Within r²SCAN+rVV10, Ba6Se5S in C2/m, no. 12 is found to have an elastic stiffness constant C44 of 33.1 GPa, an elastic stiffness constant C55 of 33.1 GPa, an elastic stiffness constant C66 of 24.7 GPa, an elastic stiffness constant C15 of -11.8 GPa, an elastic stiffness constant C25 of 11.8 GPa and an elastic stiffness constant C35 of 0.0 GPa.
ZrTaNb2Co2 in Fmm2, no. 42 was studied in DFT-r2SCAN, where its elastic stiffness constant C11 equals 287 GPa, its elastic stiffness constant C12 equals 134 GPa, its elastic stiffness constant C13 equals 127 GPa, its elastic stiffness constant C22 equals 246 GPa, its elastic stiffness constant C23 equals 202 GPa and its elastic stiffness constant C33 equals 255 GPa.
Within DFT-r2SCAN, Ni3In2Te2 in R-3m, no. 166 is found to have an elastic stiffness constant C11 of 112 GPa, an elastic stiffness constant C12 of 51.6 GPa, an elastic stiffness constant C13 of 49.4 GPa, an elastic stiffness constant C33 of 91.7 GPa, an elastic stiffness constant C44 of 46.5 GPa and an elastic stiffness constant C14 of -18.7 GPa.
Within DFT-r2SCAN, Rh2SnTe in P2_1/c, no. 14 is found to have an elastic stiffness constant C46 of -1.8 GPa.
C12H12BiCl3N2 in P-1, no. 2 was studied in r²SCAN+rVV10, where its elastic stiffness constant C11 equals 56.6 GPa, its elastic stiffness constant C12 equals 32.5 GPa, its elastic stiffness constant C13 equals 4.7 GPa, its elastic stiffness constant C22 equals 36.3 GPa, its elastic stiffness constant C23 equals 7.5 GPa and its elastic stiffness constant C33 equals 15.3 GPa.
CuMgF5 in C2/c was studied in DFT-r2SCAN, where its elastic stiffness constant C46 equals 8.5 GPa.
Within DFT-r2SCAN, AgIr2O6 in P-31m, no. 162 is found to have an elastic stiffness constant C11 of 243 GPa, an elastic stiffness constant C12 of 129 GPa, an elastic stiffness constant C13 of 53.9 GPa, an elastic stiffness constant C33 of 83.6 GPa, an elastic stiffness constant C44 of 21.9 GPa and an elastic stiffness constant C15 of -9.5 GPa.
Within r²SCAN+rVV10, Sn2P2O7 in P-1, no. 2 is found to have an elastic stiffness constant C11 of 38.9 GPa, an elastic stiffness constant C12 of 4.7 GPa, an elastic stiffness constant C13 of 13.9 GPa, an elastic stiffness constant C22 of 41.6 GPa, an elastic stiffness constant C23 of 1.9 GPa and an elastic stiffness constant C33 of 45.5 GPa.